Compound  Space group  lab value  Theory  Remark  Result
EuKPO$_{4}$  Pnma  -  r²SCAN  -  energy above hull 0.0 meV/atom; cohesive energy 5.40 eV/atom; density 4.85 g/cm³
PuLu$_{2}$O$_{6}$  Immm  -  r²SCAN  -  energy above hull 45 meV/atom; cohesive energy 6.55 eV/atom; density 10.62 g/cm³; formation energy with spin-orbit coupling -3.380 eV/atom
AlInS$_{2}$  C2/m  -  r2SCAN+rVV10  -  energy above hull 115 meV/atom; cohesive energy 4.03 eV/atom; density 3.43 g/cm³
Nb$_{6}$SnCs$_{2}$Cl$_{18}$  R$\bar{3}$  -  r2SCAN+rVV10  -  energy above hull 0.0 meV/atom; cohesive energy 4.29 eV/atom; density 3.93 g/cm³; formation energy with spin-orbit coupling -1.722 eV/atom
CdRbAs  P6$_{3}$/mmc  -  r2SCAN+rVV10  -  energy above hull 29 meV/atom; cohesive energy 2.25 eV/atom; density 4.80 g/cm³
AlMgKH$_{6}$  P312  -  r²SCAN  -  energy above hull 17 meV/atom; cohesive energy 2.50 eV/atom; density 1.36 g/cm³
SnSe$_{2}$O$_{6}$  P2$_{1}$/c  density 4.68 g/cm³ (β, monoclinic, single crystal, calculated from X-ray cell)  r²SCAN  -  energy above hull 0.0 meV/atom; cohesive energy 3.95 eV/atom; density 4.57 g/cm³; formation energy with spin-orbit coupling -1.131 eV/atom
Ra2SnTe2S2  P21/m  -  r2SCAN+rVV10  -  energy above hull 0.0 meV/atom; cohesive energy 4.05 eV/atom; density 5.98 g/cm³; formation energy with spin-orbit coupling -1.482 eV/atom
SnScCuTe$_{2}$Se  Cmcm  -  r²SCAN  -  energy above hull 103 meV/atom; cohesive energy 3.80 eV/atom; density 6.26 g/cm³; formation energy with spin-orbit coupling -0.747 eV/atom
Mn$_{4}$Co$_{2}$CaO$_{12}$  P1  -  r2SCAN+U+rVV10  -  energy above hull 56 meV/atom; density 4.60 g/cm³
PrLaCs$_{2}$Se$_{4}$  P2/m  -  r2SCAN+rVV10  4f levels left out  energy above hull 1 meV/atom; density 5.07 g/cm³
CuRe$_{2}$N$_{4}$H$_{12}$O$_{8}$  P$\bar{1}$  -  r2SCAN+rVV10  -  energy above hull 11 meV/atom; cohesive energy 4.28 eV/atom; density 3.83 g/cm³; formation energy with spin-orbit coupling -0.936 eV/atom
Li10N3Cl  P-6m2  -  r²SCAN  -  energy above hull 17 meV/atom; cohesive energy 2.91 eV/atom; density 1.38 g/cm³
Rb3TcF8  P63mc  -  r²SCAN  -  energy above hull 1 meV/atom; cohesive energy 4.04 eV/atom; density 4.07 g/cm³
Tl$_{12}$O$_{5}$Se  C2/m  -  r2SCAN+rVV10  -  energy above hull 27 meV/atom; cohesive energy 3.12 eV/atom; density 9.99 g/cm³; formation energy with spin-orbit coupling -0.536 eV/atom
Tl$_{5}$At$_{3}$Br$_{2}$  C2/m  -  r2SCAN+rVV10  -  energy above hull 28 meV/atom; density 7.47 g/cm³; formation energy with spin-orbit coupling -0.587 eV/atom
PbAs$_{2}$I$_{8}$  P$\bar{1}$  -  r2SCAN+rVV10  -  energy above hull 25 meV/atom; cohesive energy 2.21 eV/atom; density 5.20 g/cm³; formation energy with spin-orbit coupling -0.291 eV/atom
MgCaPBr  R$\bar{3}$m  -  r2SCAN+rVV10  -  energy above hull 3 meV/atom; cohesive energy 3.84 eV/atom; density 2.86 g/cm³
InBi$_{3}$S$_{6}$  R3m  -  r2SCAN+rVV10  -  energy above hull 42 meV/atom; cohesive energy 3.37 eV/atom; density 6.16 g/cm³; formation energy with spin-orbit coupling -0.401 eV/atom
Cd$_{2}$TeSe  R3m  -  r2SCAN+rVV10  -  energy above hull 19 meV/atom; cohesive energy 2.57 eV/atom; density 5.70 g/cm³; formation energy with spin-orbit coupling -0.597 eV/atom
BaSI  C2/m  -  r2SCAN+rVV10  -  energy above hull 47 meV/atom; cohesive energy 4.12 eV/atom; density 4.59 g/cm³; formation energy with spin-orbit coupling -1.859 eV/atom
PmTl$_{2}$P$_{2}$S$_{7}$  C2/m  -  r2SCAN+rVV10  4f levels left out  energy above hull 0.0 meV/atom; density 4.66 g/cm³; formation energy with spin-orbit coupling -0.873 eV/atom
Rb2GaPu3O12  C2/m  -  r²SCAN  -  energy above hull 91 meV/atom; cohesive energy 5.08 eV/atom; density 6.35 g/cm³; formation energy with spin-orbit coupling -2.493 eV/atom
C11H9ClCuN9  P21/m  -  r2SCAN+rVV10  -  energy above hull 352 meV/atom; cohesive energy 4.86 eV/atom; density 1.95 g/cm³